We ran B3LYP on spinel ZnGa2O4 (space group Fd-3m) and found that its volume of the unit cell is 594.7 Å³ and its number of formula units Z is 8. We ran PET-OMAD-S+D3(BJ) (machine-learned potential) on Cd3Hg2Se5 (space group R3m) and found that its cell volume (hexagonal axes) is 825.0 Å³ and its number of formula units Z is 3.